| compound | space group | theory | remark | result |
|---|---|---|---|---|
| zirconium molybdenum gallium carbide Zr4Mo2Ga3C3 | #15 | DFT (r2SCAN) | - | occupation n_4d per Zr atom 2.9; centre of gravity of the occupied Zr 4d states with respect to the Fermi energy -3.04 eV; occupation n_4d per Mo atom 5.1; centre of gravity of the occupied Mo 4d states with respect to the Fermi energy -3.19 eV; occupation n_4s per Ga atom 1.1; centre of gravity of the occupied Ga 4s states with respect to the Fermi energy -6.57 eV |
| palladium gallium fluoride PdGaF6 | #2 | PET-MAD-S 1.6 (machine-learned potential) | without LO-TO splitting | highest Γ-point phonon frequency 602 cm⁻¹ |